At the DFT-r2SCAN level, NaLiZnS2 [P3m1, no. 156] (temperature: 300) shows a phonon mean free path at 50% cumulative lattice thermal conductivity at room temperature (BTE, r2SCAN) of 22.0 nm.

According to r2SCAN+rVV10, KAgMgTe2 [P3m1] (temperature: 300) has a phonon mean free path at 50% cumulative lattice thermal conductivity at room temperature (BTE, r2SCAN) of 16.0 nm.

At the r2SCAN+rVV10 level, SmSI [R-3m, no. 166] shows a phonon mean free path at 50% cumulative lattice thermal conductivity at room temperature (BTE, r2SCAN) of 20.0 nm, a mean κ_lat at room temperature with no phonon–isotope scattering (r2SCAN phonon BTE) of 2.21 W/m-K, a four-phonon contribution to the total scattering rate of heat-carrying phonons at room temperature (BTE, r2SCAN) of 8 % and a largest principal value of the lattice thermal conductivity tensor at room temperature from r²SCAN with van der Waals interactions of 2.9 W/m-K.

At the DFT-r2SCAN level, LiReN2 [P6_3/mmc, no. 194] (temperature: 300) shows a phonon mean free path at 50% cumulative lattice thermal conductivity at room temperature (BTE, r2SCAN) of 89.6 nm.